Q: What does r2SCAN+U give for O6PuSr3 [R-3]?
A: The nearest neighbours (Pu–O) is 2.07 Å and the nearest neighbours (Sr–O) is 2.46 Å.

Q: What does r2SCAN give for Cu2GeHgSSe3 [Cm]?
A: The nearest neighbours (Cu–S) is 2.26 Å, the nearest neighbours (Ge–S) is 2.28 Å, the nearest neighbours (Ge–Se) is 2.40 Å and the nearest neighbours (Hg–S) is 2.62 Å.